Simulation summary

NaCl-type YAs | MS-PBEl | unit cell volume 198.8 Å³ | number of formula units Z 4
WPt5 (P-62m) | r²SCAN | cell volume V (Z = 1) 91.86 Å³
LuPtBi (P4<sub>2</sub>/mmc, no. 131) | SevenNet-0 (machine-learned potential) | volume of the unit cell (Z = 2) 151.2 Å³
RhGa<sub>3</sub> (P4<sub>2</sub>/mnm, no. 136) | r²SCAN | unit-cell volume 276.5 Å³ | number of atoms in the cell 16
Na2PaBr6 (Pnnm) | r2SCAN+rVV10 | conventional cell volume 577.8 Å³ | number of atoms in the cell 18
RbLi3Br4 (Pmn21) | r²SCAN | unit cell volume (16 atoms) 478.4 Å³
La<sub>2</sub>FeNiSi<sub>2</sub> (P4/nmm, no. 129) | r²SCAN | unit cell volume 245.0 Å³ | number of atoms in the cell 12 | volume per atom 20.42 Å³
L12-ordered Au<sub>3</sub>Cu | PET-OMat-S (machine-learned potential) | unit cell volume (4 atoms) 65.91 Å³
C10H12N2O5S (P21) | r2SCAN+rVV10 | volume of the conventional unit cell (Z = 2) 568.2 Å³
Rh<sub>2</sub>B (Pnma, no. 62) | r²SCAN | unit-cell volume (Z = 4) 137.6 Å³
CrPd<sub>3</sub>Rh<sub>5</sub> (Imm2, no. 44) | r²SCAN (remark: doubtful) | unit cell volume 254.4 Å³ | number of atoms in the cell 18
CaMoO4 (P4/nbm) | optB86b-vdW | cell volume V (Z = 2) 152.5 Å³